DFT results

With N12, we obtain for the point defect As_Nb in Nb3Se4 (P63/m) (1 out of 12) a density of states within about 0.4 eV of the Fermi level of 0.472 states/eV per atom.
Calculations on La2BiCuSe5 (Cmc21) with r2SCAN+rVV10 yield a field gradient Vzz (Bi) of -1.96 ×10²¹ V/m², a field gradient's asymmetry (Bi) of 0.60, a quadrupole coupling size (Bi) of 20.0 MHz, a highest NQR line (Bi) of 3.24 MHz, a field gradient Vzz (Cu) of 4.14 ×10²¹ V/m² and a field gradient's asymmetry (Cu) of 0.28.
With DFT (r2SCAN), we obtain for Mn3Rh4Ge (I4/mmm) an interband ε2 (0.5 eV) of 36, an interband ε2 (0.75 eV) of 27, an interband ε2 (1 eV) of 28, an interband ε2 (1.25 eV) of 28, an interband ε2 (1.5 eV) of 27 and an interband ε2 (2 eV) of 19.
With hybrid DFT (HSE06), we obtain for the Y3Ag2Al (10-10) surface (P-3m1) (8.7-Å-thick slab) (remark: doubtful: it includes the strain energy of another functional's geometry) a surface energy of 1.1 J/m2.
With r2SCAN+U+rVV10, we obtain for CsCo2AsBr8 (R-3) an electrons per atom (filled shells, As 4p) of 2.4, an electrons per atom (filled shells, Br 4p) of 5.4 and a band centre from the valence band top (filled shells, Br 4p) of -1.86 eV.
With r2SCAN with HSE06 band edges, we obtain for PdTa on amorphous SiO2 (remark: a learned potential made the glass; doubtful) a hole barrier of 4.862 eV.
With r2SCAN+rVV10 with HSE06 band edges, we obtain for a cubic La (110)/Sr2PdO3 (001) stack (remark: this method failed a lab check: a barrier's change between two metals on one substrate) an electron barrier of 0.35 eV and a hole barrier of 1.68 eV.
Calculations on Cs2PtI2Br2 (Pmm2) with hybrid DFT (HSE06) yield a mean electron effective mass of 0.76 m_e.
Calculations on N on O's site in C8H8O2 (P21/c) (site 4e at 0.24 0.72 0.47, in equilibrium with the phases into which the crystal would decompose) with r2SCAN+rVV10 with HSE06 band edges yield a formation energy with Fermi level in mid gap of 1.98 eV.
With DFT (r2SCAN), we obtain for FrLiZnTe2 (I-4m2) a r2SCAN gap without the coupling of 1.93 eV.
Calculations on Ag2VSe4 (P-42m) with r2SCAN+rVV10 yield a shear modulus of 6.6 GPa, a Young's modulus of 18.2 GPa, a Poisson ratio of 0.37, a density of 5.12 g/cm³, a hydrostatic bulk modulus of 21.3 GPa and a universal anisotropy index of 6.7.
With HSE06+SOC, we obtain for free holes in La2ScRhO6 (P21/c) a Seebeck coefficient at 300 K (doping 1e+18 per cm³) of 665 μV/K, a Seebeck coefficient at 300 K (doping 1e+19 per cm³) of 468 μV/K, a Seebeck coefficient at 300 K (doping 1e+20 per cm³) of 276 μV/K and a Seebeck coefficient at 300 K (doping 1e+21 per cm³) of 122 μV/K.
Calculations on K2NpW3O12 (R-3m) with DFT (r2SCAN) yield a mean electron effective mass of 1.40 m_e.
With DFT (r2SCAN), we obtain for Hf3Au (Pm-3n) an electrons per atom (filled shells, Hf 5d) of 3.1, a band centre from the Fermi level (filled shells, Hf 5d) of -1.57 eV, an electrons per atom (filled shells, Au 5d) of 9.4 and a band centre from the Fermi level (filled shells, Au 5d) of -5.32 eV.
With DFT (r2SCAN), we obtain for Sr2Cu3O5 (Cmmm) a thermal pressure at 300 K (a) of 4.0 MPa/K, a thermal pressure at 300 K (b) of 3.4 MPa/K and a thermal pressure at 300 K (c) of 3.4 MPa/K.
With DFT (r2SCAN), we obtain for MgPdInSn (P3m1) a plasma frequency of 5.62 eV, a rms Fermi velocity of 9.17 ×10⁵ m/s, a resistivity times mean free path of 14.6 ×10⁻¹⁶ Ω m², a lowest plasma frequency of 4.95 eV, a highest plasma frequency of 5.93 eV and a resistivity times mean free path along best axis of 13.3 ×10⁻¹⁶ Ω m².